rhombohedral CoFe (R-3m) / EAM (force field) / unit cell volume (hexagonal axes) 67.76 Å³ / number of atoms in the cell 6
trigonal Y3CuZn2 (P-3m1) / SOGGA / unit cell volume 126.6 Å³ / number of atoms in the cell 6 / volume per atom 21.10 Å³
orthorhombic ScZr4In (Cmmm) / HSE12s+SOC / unit cell volume (12 atoms) 279.9 Å³
monoclinic MnMgOS (Cm) / MACE-MPA-0 (machine-learned potential) / unit cell volume 132.4 Å³ / number of formula units Z 2
rhombohedral Li2TcCl6 (R-3) / r2SCAN+rVV10 / unit cell volume (hexagonal axes, 27 atoms) 569.4 Å³ / volume per atom 21.09 Å³
hexagonal KAu (P-6m2) / r2SCAN / unit cell volume (Z = 1) 73.39 Å³ / volume per atom 36.69 Å³
CaCd2PdPt (Cmcm) / r2SCAN+rVV10 / unit cell volume 422.2 Å³ / number of formula units Z 4
orthorhombic ordered Cd0.8Hg0.2Te (Imm2) / LDA / unit cell volume 672.6 Å³ / number of atoms in the cell 20 / volume per atom 33.63 Å³
TiZrTa2Ge2 (I4mm) / r2SCAN-L / unit cell volume (12 atoms) 215.9 Å³
monoclinic Al2Mo3O12 / r2SCAN+D4 / unit cell volume (136 atoms) 2017 Å³ / volume per atom 14.83 Å³
trigonal WMoS2Se2 (P3m1) / PBE+D3(BJ) / unit cell volume 110.7 Å³ / number of formula units Z 1
cubic Ca2PdRh (Fm-3m) / HSE06 / unit cell volume (Z = 4) 331.1 Å³ / volume per atom 20.69 Å³